Calculated properties

We ran r2SCAN on monoclinic Sc4CTe2S [P2/m] and found that its reflectivity at 450 nm is 33 %, its reflectivity at 550 nm is 31 %, its reflectivity at 633 nm is 31 % and its reflectivity at 650 nm is 31 %.